Computed values

crystal  space group  case  method  result
MgHgZnCdTe<sub>4</sub>  Cm, #8  (010) plane strained biaxially by -1%  r2SCAN+D4+SOC  energy relative to the unstrained cell 1.372 meV/atom; mean in-plane stress, positive in tension -0.667 GPa
bct silicon  I4/mmm, #139  +0.75% uniaxial strain parallel to [001]  DFT-LDA  energy relative to the unstrained cell 0.613 meV/atom; uniaxial stress, positive in tension 1.254 GPa
HfCoSi  Pnma, #62  strained +3.6% in shear between [001] and [100]  PET-OMAD-S (machine-learned potential)  energy relative to the unstrained cell 5.887 meV/atom; shear stress 3.725 GPa
Si<sub>2</sub>CO<sub>6</sub>  C2, #5  (001) plane strained biaxially by +0.5%  PET-OMat-S (machine-learned potential)  energy relative to the unstrained cell 0.299 meV/atom; mean in-plane stress, positive in tension 0.855 GPa
C<sub>4</sub>H<sub>10</sub>N<sub>2</sub>S<sub>4</sub>  P2<sub>1</sub>/c, #14  strained +1.5% in shear between [010] and [001]  rVV10  energy relative to the unstrained cell 0.151 meV/atom; shear stress 0.265 GPa
Hf<sub>2</sub>SnSSe<sub>5</sub>  Cm, #8  +2% uniaxial strain parallel to [010]  rVV10  energy relative to the unstrained cell 2.813 meV/atom; uniaxial stress, positive in tension 1.721 GPa
Li<sub>2</sub>Hg<sub>2</sub>PSb  R3m, #160  -0.5% uniaxial strain parallel to [1-100]  PET-MAD-S 1.6 (machine-learned potential)  energy relative to the unstrained cell 0.043 meV/atom; uniaxial stress, positive in tension -0.210 GPa
Al<sub>2</sub>Te<sub>5</sub>  Cmc2<sub>1</sub>, #36  (001) in-plane biaxial strain of +2%, no out-of-plane cell relaxation  rVV10  energy relative to the unstrained cell 4.770 meV/atom; mean in-plane stress, positive in tension 1.074 GPa
double perovskite UMgBa₂O₆  -  +3% (111) biaxial strain  PET-OMat-S+D3(BJ) (machine-learned potential)  energy relative to the unstrained cell 17.32 meV/atom; mean in-plane stress, positive in tension 5.994 GPa
wurtzite gallium nitride  P6<sub>3</sub>mc, #186  strained +4.5% in shear between [0001] and [1-100]  BEEF-vdW  energy relative to the unstrained cell 6.622 meV/atom; shear stress 3.971 GPa
NiAs-type MgTe  P63/mmc  +1.5% shear strain between [1-100] and [11-20]  DFT (r2SCAN)  energy relative to the unstrained cell 0.443 meV/atom; shear stress 0.359 GPa
GeSi3  R3m  -0.8% biaxial strain in the (0001) plane  Tersoff (force field)  energy relative to the unstrained cell 1.736 meV/atom; mean in-plane stress, positive in tension -1.701 GPa
chalcopyrite silver indium sulfide  I-42d, #122  -1.5% uniaxial strain parallel to [110]  DFT (PBEsol)  energy relative to the unstrained cell 0.878 meV/atom; uniaxial stress, positive in tension -0.717 GPa
MgMnCu4Zn2  P4/mmm  -1.5% biaxial strain in the (100) plane  PET-OMat-S (machine-learned potential)  energy relative to the unstrained cell 4.059 meV/atom; mean in-plane stress, positive in tension -3.342 GPa
Cd<sub>6</sub>S<sub>5</sub>Te  R3, #146  +0.5% uniaxial strain parallel to [1-100]  Stillinger-Weber (force field)  energy relative to the unstrained cell 0.189 meV/atom; uniaxial stress, positive in tension 0.469 GPa